We ran r2SCAN on Zr4Ti2MoBi [Amm2] and found that its mean density of states in a window of roughly ±0.2 eV centred on E$_{F}$ is 0.750 states/eV per atom.
When orthorhombic intermetallic ScPtAuCu [#47] is calculated with PBEsol, the mean density of states in a window of roughly ±0.2 eV centred on E$_{F}$ is 0.657 states/eV per atom and the Fermi-surface average of v$_{F}$ is 3.777 10⁵ m/s.